With r2SCAN, we obtain for Ba4Pt2Ga3 in C2/m an electronic density of states at the Fermi level N(E<sub>F</sub>) of 0.55 per eV per atom.
Calculations on full-Heusler Co<sub>2</sub>FeAl(110)/antiferroelectric PbZrO<sub>3</sub>(001) with r2SCAN+rVV10 (remark: this method failed a lab check: work of separation) yield a work of separation W<sub>sep</sub> of 1.37 J/m^2.
Calculations on electrons in YCuW2O8 in P-1 with r2SCAN + spin-orbit coupling (remark: The undoped crystal's own electrons and holes change the coefficient by 10 μV/K or more up to 10¹⁸ per cm³ at 900 K, and the second set's often at heavier doping and lower temperature too. Those values hang on the gap, and on giving electrons and holes the same relaxation time. r2SCAN usually makes a gap too narrow. HSE06 gives these bands a gap of 2.35 eV) yield a thermopower at room temperature for a doping level of 1e+18 cm⁻³ of -630 uV/K, a thermopower at room temperature for a doping level of 1e+19 cm⁻³ of -432 uV/K, a thermopower at room temperature for a doping level of 1e+20 cm⁻³ of -237 uV/K and a thermopower at room temperature for a doping level of 1e+21 cm⁻³ of -76 uV/K.
Calculations on Au1 Ce1 Si1 in P6<sub>3</sub>mc with r2SCAN+SOC (remark: doubtful: the cells may be in different spin or electronic states, so their differences needn't come from the stated change) yield a density of states N(E) averaged over approximately E<sub>F</sub> ± 0.4 eV of 1.492 states/eV per atom, a maximum spin magnetic moment on a single atom of 0.837 μ_B and a largest magnitude of the atomic orbital moment μ<sub>L</sub> of 0.323 μ_B.
With M06-SX, we obtain for Ga5 In1 Se3 Te3 in Cm a calculated E<sub>g</sub>^dir of 1.787 eV.
Calculations on Ca4 Cu1 Zn1 in P4/mmm with r2SCAN yield an imaginary part of the dielectric constant due to interband transitions at 0.5 eV of 57, an imaginary part of the dielectric constant due to interband transitions at 0.75 eV of 19, an imaginary part of the dielectric constant due to interband transitions at 1 eV of 15, an imaginary part of the dielectric constant due to interband transitions at 1.25 eV of 14, an imaginary part of the dielectric constant due to interband transitions at 1.5 eV of 13 and an imaginary part of the dielectric constant due to interband transitions at 2 eV of 5.9.
With r2SCAN+rVV10, we obtain for the neutral point defect V<sub>Sn</sub> in ordered HgSn<sub>0.5</sub>Si<sub>0.5</sub>As<sub>2</sub> in I-4 (tin-rich environment) an E<sub>f</sub> of 3.07 eV.
Calculations on (NH<sub>4</sub>)<sub>2</sub>Si(NH<sub>3</sub>)S<sub>3</sub>·2NH<sub>3</sub> in P-1 with HSE06 yield a calculated lowest direct bandgap of 4.75 eV and a calculated energy gap including spin-orbit interaction of 4.69 eV.
With r2SCAN+rVV10 with HSE06 band edges, we obtain for the point defect V<sub>Y</sub> in Rb2 Sc1 Te4 Y1 in P2/m (growth conditions most conducive to defect formation) (remark: further charges may be stable) a formation energy (E<sub>F</sub> = E<sub>g</sub>/2) of 1.87 eV.
With r2SCAN+rVV10, we obtain for ordered HgTe<sub>0.25</sub>Se<sub>0.25</sub>S<sub>0.5</sub> in I-42m an average Hg Bader charge of 0.44 e, an average Te Bader charge of -0.14 e, an average Se Bader charge of -0.44 e and an average S Bader charge of -0.59 e.
With HSE06 with r2SCAN's spin-orbit shift, we obtain for PtTeSe/PtSe<sub>2</sub> bilayer a calculated band gap E<sub>g</sub> of the bottom layer of 1.741 eV and a calculated band gap E<sub>g</sub> of the top layer of 1.131 eV.
Calculations on Ag2HgGeO4 in Fmm2 with r2SCAN yield a calculated E<sub>gap</sub> of 0.00 eV.
With r2SCAN, we obtain for Cu1 Mn1 Zn2 in P4/mmm a real part of the dielectric function at 633 nm of -9.0 and an imaginary part of the dielectric function at 633 nm of 11.
Calculations on In1 Sb1 Te3 in R3m with r2SCAN+rVV10 yield an energy separation between the two highest valence bands of 0.62 eV.
With r2SCAN+U, we obtain for Mn1 O4 Pt1 in Cmmm a net spin moment of 0.53 μB per atom.
Calculations on InGa2N3 in Cmc21 (at 300 K) with r2SCAN yield a 50% quantile of the κ<sub>L</sub>-weighted phonon frequency distribution of 72 1/cm and a 90% quantile of the κ<sub>L</sub>-weighted phonon frequency distribution of 195 1/cm.
With r2SCAN, we obtain for β-barium hexafluorozirconate a distance to the convex hull of 9 meV/atom, a cohesive energy (E<sub>coh</sub>) of 5.79 eV per atom and a mass per unit volume of 4.74 g/cm^3.
With HSE06, we obtain for sodium yttrium oxide in C2/c a calculated lowest direct bandgap of 5.93 eV, a calculated energy gap including spin-orbit interaction of 5.90 eV, a mass per unit volume of 4.40 g/cm^3 and an energy relative to competing phases of -116 meV/atom.
With r2SCAN, we obtain for the (1 0 0) In2 O6 Sr3 surface in I4/mmm a specific surface energy of 0.86 J/m^2.
With r2SCAN, we obtain for ordered Cs<sub>0.5</sub>Rb<sub>1.5</sub>MgSn in Pm a distance to the convex hull of 3 meV/atom, a cohesive energy (E<sub>coh</sub>) of 1.84 eV per atom, a mass per unit volume of 3.15 g/cm^3 and a ΔE<sub>f</sub> with SOC of -0.236 eV per atom.
With HSE06 + spin-orbit coupling, we obtain for holes in Cu6TaNbS8 in P-4m2 a thermopower at room temperature for a doping level of 1e+18 cm⁻³ of 576 uV/K, a thermopower at room temperature for a doping level of 1e+19 cm⁻³ of 381 uV/K, a thermopower at room temperature for a doping level of 1e+20 cm⁻³ of 205 uV/K and a thermopower at room temperature for a doping level of 1e+21 cm⁻³ of 76 uV/K.
Calculations on Ag6 Am1 F12 in P-1 with r2SCAN yield a net spin moment of 0.00 μB per atom.
Calculations on Ag1 Fe1 La3 in C2/m with r2SCAN yield a rigidity modulus of 14.4 GPa, a Young modulus of 37.8 GPa, a Poisson's ratio of 0.31, a mass per unit volume of 6.54 g/cm^3, a bulk modulus of 33.3 GPa and an A^U of 0.17.
With r2SCAN+rVV10, we obtain for CsCl-type HoMg(100)/tetragonal NbAs(001) a closest atomic contact across the interface of 3.00 Å.